Computed values

Zn2InNO2 (space group Cmc21) by PBEsol → unit cell volume 311.6 Å³, number of atoms in the cell 24, volume per atom 12.98 Å³
CuNi2Ge2 (space group Pmma) by SevenNet-l3i5 (machine-learned potential) → unit cell volume (10 atoms) 132.2 Å³
HfPd5Sn (space group P4/mmm) by r2SCAN → unit cell volume 120.4 Å³, number of formula units Z 1
Bi2SbAsS4I4 (space group Pm) by PBE+D3(BJ) → unit cell volume 346.4 Å³, number of formula units Z 1
BaHgO2 (space group R-3m) by vdW-DF-C09 → unit cell volume (hexagonal axes, Z = 3) 272.9 Å³
Ca2STe (space group P4/mmm) by PBEsol+D3(BJ) → unit cell volume 103.9 Å³, number of atoms in the cell 4
Cr2Cu5Ga3 (space group P21/m) by r2SCAN → unit cell volume (Z = 4) 510.4 Å³
InGa4BAs6 (space group P3m1) by GFN1-xTB (tight binding) → unit cell volume 267.8 Å³, number of atoms in the cell 12
Nb6RhPt (space group P4/mmm) by PET-MAD-S 1.6 (machine-learned potential) → unit cell volume (Z = 1) 138.6 Å³, volume per atom 17.32 Å³
Na2InRhCl6 (space group R3) by PBEsol → unit cell volume (hexagonal axes, Z = 3) 756.4 Å³
Sc3Ru2Pt (space group P4/mmm) by MACE-MPA-0 (machine-learned potential) → unit cell volume 101.1 Å³, number of formula units Z 1, volume per atom 16.86 Å³
YIn2GaN4 (space group Pm) by r2SCAN → unit cell volume (8 atoms) 120.0 Å³
Hg2SeTe (space group P3m1) by LDA → unit cell volume (12 atoms) 370.2 Å³
Ce4N2Te2Se (space group C2/m) by r²SCAN+rVV10 → unit cell volume 462.1 Å³, number of formula units Z 2
TiNbW2Al12 (space group Pmmm) by HSE06 → unit cell volume 243.1 Å³, number of formula units Z 1
Mg3Hf2Ta2N8 (space group C2/m) by HSE06 → unit cell volume 347.7 Å³, number of formula units Z 2